Al2Ga2STe5 [Cm] | r²SCAN | volume of the unit cell: 611.8 Å³ | number of atoms in the cell: 20 | volume per atom: 30.59 Å³